## Zn2Sn2As2PSb [No. 1]
DFT (PBEsol) results
ΔE_mix vs. C2 Zn2Sn2As3Sb and C2 Zn2Sn2P3Sb: -3.891 meV/atom